Calculated properties

r²SCAN+rVV10 with HSE06 band edges gives a F atom occupying a Se lattice site in SbAsSe3 in Pnma (Wyckoff position 4c at (0.17, 0.25, 0.97), growth conditions giving the defect its lowest formation energy) a formation energy with Fermi level in mid gap of 0.53 eV.
rMS-RPBEl gives the La-Cu-Al-Ga compound LaCuAl2Ga in I4mm a calculated band gap of 0.0 eV.
rVV10 gives TaNbO2Br4I2 in Cm (+0.8% uniaxial strain along [001]) a lowest optical phonon at the zone centre (negative if imaginary) of -88.94 cm⁻¹.
HSE gives GaAl7N8 (gallium aluminum nitride) in Cm a calculated band gap with spin-orbit coupling of 5.23 eV.
r²SCAN predicts that AlVO4 (aluminum vanadium oxide) in Cmcm has a density of 3.652 g/cm³, a mean distance to the nearest neighbour of 1.735 Å, a lattice constant a of 5.497 Å, a lattice constant b of 8.066 Å, a lattice constant c of 5.822 Å and a mean distance from Al to its 6 nearest neighbours of 1.916 Å.
r²SCAN+rVV10 predicts that CrTlGeTe3 in P21/m has a field gradient Vzz (Ge) of -5.34 ×10²¹ V/m², a field gradient's asymmetry (Ge) of 0.04, a quadrupole coupling size (Ge) of 25.3 MHz and a highest NQR line (Ge) of 4.22 MHz.
r²SCAN+rVV10 gives Y3In3HfTe8 (yttrium indium hafnium telluride) in R-3m an interband ε2 (0.5 eV) of 0.32, an interband ε2 (0.75 eV) of 0.16, an interband ε2 (1 eV) of 0.29, an interband ε2 (1.25 eV) of 1.7, an interband ε2 (1.5 eV) of 4.4 and an interband ε2 (2 eV) of 6.5.
HSE gives Ta4TiLa4Tl6O21 in P4/m a calculated least direct gap of 3.07 eV.